{"compound": "ordered Mg0.25Hg0.5Cd0.25S", "space_group": "I-42m", "method": "r²SCAN+rVV10", "DOS effective mass md* of the conduction band [mₑ]": 0.14, "effective density of states for electrons at room temperature [per cm³]": 1.4e+18, "energy of the next conduction band above the lowest one [eV]": 2.73, "hole effective mass [mₑ]": 0.88, "mh* (DOS) [mₑ]": 1.7, "effective valence band density of states (300 K) [per cm³]": 5.3e+19}
{"compound": "Li2CoAgH6", "space_group": "P-3m1", "method": "r2SCAN meta-GGA", "DOS effective mass md* of the conduction band [mₑ]": 1.3, "effective density of states for electrons at room temperature [per cm³]": 3.6e+19, "energy of the next conduction band above the lowest one [eV]": 1.89, "hole effective mass [mₑ]": 1.1, "mh* (DOS) [mₑ]": 1.7, "effective valence band density of states (300 K) [per cm³]": 5.8e+19}
{"compound": "Zn3O(SO4)2", "space_group": "P21/m", "method": "r2SCAN meta-GGA", "DOS effective mass md* of the conduction band [mₑ]": 0.46, "effective density of states for electrons at room temperature [per cm³]": 7.8e+18, "energy of the next conduction band above the lowest one [eV]": 1.81, "hole effective mass [mₑ]": 2.7, "mh* (DOS) [mₑ]": 2.7, "effective valence band density of states (300 K) [per cm³]": 1.1e+20}
{"compound": "Ba2CuZnO4", "space_group": "P4/mmm", "method": "r2SCAN meta-GGA", "DOS effective mass md* of the conduction band [mₑ]": 2.0, "effective density of states for electrons at room temperature [per cm³]": 7.2e+19, "ΔE to next CB (same spin) [eV]": 0.89, "hole effective mass [mₑ]": 0.50, "mh* (DOS) [mₑ]": 2.2, "effective valence band density of states (300 K) [per cm³]": 8e+19}
{"compound": "C18H19NO2", "space_group": "P-1", "method": "r²SCAN+rVV10", "DOS effective mass md* of the conduction band [mₑ]": 7.7, "effective density of states for electrons at room temperature [per cm³]": 5.4e+20, "energy of the next conduction band above the lowest one [eV]": 0.00, "hole effective mass [mₑ]": 23, "mh* (DOS) [mₑ]": 12, "effective valence band density of states (300 K) [per cm³]": 1.1e+21}
{"compound": "Rb2Np3HfO12", "space_group": "R-3m", "method": "r2SCAN meta-GGA", "DOS effective mass md* of the conduction band [mₑ]": 4.0, "effective density of states for electrons at room temperature [per cm³]": 2e+20, "ΔE to next CB (same spin) [eV]": 0.03, "mh* (DOS) [mₑ]": 23, "effective valence band density of states (300 K) [per cm³]": 2.7e+21, "E(VB) − E(VB−1) in the spin channel of the valence-band maximum [eV]": 0.00}
{"compound": "Cs2KAu3Bi2", "space_group": "R-3m", "method": "r²SCAN+rVV10", "DOS effective mass md* of the conduction band [mₑ]": 0.60, "effective density of states for electrons at room temperature [per cm³]": 1.2e+19, "energy of the next conduction band above the lowest one [eV]": 0.48, "hole effective mass [mₑ]": 0.63, "mh* (DOS) [mₑ]": 2.6, "effective valence band density of states (300 K) [per cm³]": 1.1e+20}
{"compound": "Cs2Li2UTe4", "space_group": "C2/m", "method": "r²SCAN+rVV10", "DOS effective mass md* of the conduction band [mₑ]": 6.8, "effective density of states for electrons at room temperature [per cm³]": 4.4e+20, "ΔE to next CB (same spin) [eV]": 0.22, "hole effective mass [mₑ]": 1.1, "mh* (DOS) [mₑ]": 2.7, "effective valence band density of states (300 K) [per cm³]": 1.1e+20}